With CHGNet 0.3.0 (machine-learned potential), we obtain for Ca [P63/mmc, No. 194] a unit-cell volume (4 atoms) of 168.8 Å³ and a volume per atom of 42.20 Å³.

Calculations on SnNiSc [F-43m, No. 216] with DFT (PBEsol) yield a unit-cell volume (12 atoms) of 225.6 Å³.

Calculations on AlGaIn2O6 [R3, No. 146] with MACE-MPA-0+D3(BJ) (machine-learned potential) yield a unit-cell volume (hexagonal axes) of 323.3 Å³ and a number of atoms in the cell of 30.

With r2SCAN+rVV10, we obtain for CdPb3Se3Te [R3m, No. 160] a unit-cell volume (hexagonal axes) of 682.4 Å³ and a number of formula units Z of 3.

With r2SCAN meta-GGA, we obtain for Tl3Rb3Cl2Br4 [Cm, No. 8] a unit-cell volume (24 atoms) of 903.0 Å³ and a volume per atom of 37.63 Å³.

Calculations on Mo2Nb3Ta [P-3m1, No. 164] with DFT (PBEsol) yield a unit-cell volume (6 atoms) of 99.89 Å³ and a volume per atom of 16.65 Å³.

Calculations on ScAs3S6 [P21/m, No. 11] with r2SCAN+rVV10 yield a unit-cell volume (20 atoms) of 453.8 Å³.

Calculations on Zn2PdPt [Pmmm, No. 47] with WC yield a unit-cell volume (Z = 1) of 55.48 Å³ and a volume per atom of 13.87 Å³.